Calculated properties

LaThTe6 [Amm2] / vdW-DF3-opt2 / magnetic moment per formula unit: 0.00 μB
YV(BO3)2 [R-3] / DFT-r2SCAN (remark: the magnetic order is undecided) / magnetic moment per formula unit: 2.0 μB
TiTa2MoCo8 [P3m1] / DFT-PBEsol (remark: another spin order may be lower) / magnetic moment per formula unit: 3.47 μB
Mo2HfO8 [R-3m, rhombohedral] / r2SCAN+rVV10 / magnetic moment per formula unit: 0.00 μB
TlCsTe [R3m, rhombohedral] / r2SCAN+rVV10 / magnetic moment per formula unit: 0.00 μB
Ba2CoMnO6 [P63mc] / r2SCAN+U / magnetic moment per formula unit: 0.00 μB
Mn2Cu5O10 [P-1, triclinic] / r2SCAN+U / magnetic moment per formula unit: 0.00 μB
ScO6P [P2_1/c, monoclinic] / DFT-r2SCAN / magnetic moment per formula unit: 0.00 μB
BiPbO4 [Cmmm, orthorhombic] / DFT-r2SCAN / magnetic moment per formula unit: 0.00 μB
MnNa2SiO5 [P4/nmm, tetragonal] / PBE+U / magnetic moment per formula unit: 0.00 μB
MoNb3O8 [Cmmm, orthorhombic] / DFT-PBEsol (remark: another spin order may be lower) / magnetic moment per formula unit: 1.14 μB
PbLi2S2 [P-3m1, trigonal] / DFT-r2SCAN / magnetic moment per formula unit: 0.00 μB